First-principles data

Task: estimate the the Bethe-Salpeter equation for an X-ray absorption spectrum (on r2SCAN's bands) result for AlO4P in I-4, no. 82.
Answer: BSE-calculated cross-section σ at the first peak of the oxygen K-edge NEXAFS spectrum 3.45 Mb

Q: What does r2SCAN+rVV10 give for the interface between Mo(110) and Nb2O5(110) (remark: this method failed a lab check: a work of adhesion's change between two substrates)?
A: The work of separation is 1.87 J/m^2, the adhesion energy Wad (capped at twice the metal's surface energy) is 1.87 J/m^2 and the Young's contact angle is 117 °.